compound & symmetry & theory & Poisson's ratio (Hill average) & longitudinal speed of sound in a polycrystal [km/s] & transverse speed of sound in a polycrystal [km/s] & elastic Debye temperature [K] \\
\hline
intermetallic LaPtPdAu & #47 & DFT (PBEsol) & 0.387 & 3.594 & 1.542 & 195.0 \\
intermetallic HfRuRhGa & #216 & HSE06 hybrid DFT & 0.271 & 5.500 & 3.083 & 413.5 \\
strontium calcium oxide (SrCa$_{3}$O$_{4}$) & #221 & DFT (PBEsol) & 0.226 & 7.266 & 4.323 & 584.9 \\